Computed values

According to r2SCAN for the defects, against the other code's G0W0 band edges, 4H-SiC (P63mc, #186) has a p-type pinning level above the G0W0 valence band edge of -0.32 eV and an n-type pinning energy below the G0W0 conduction band minimum of -1.29 eV. At the r2SCAN for the defects, against the other code's G0W0 band edges level, NaNbO3 (R3c) shows a p-type pinning level above the G0W0 valence band edge of 1.86 eV and an n-type pinning energy below the G0W0 conduction band minimum of -0.01 eV.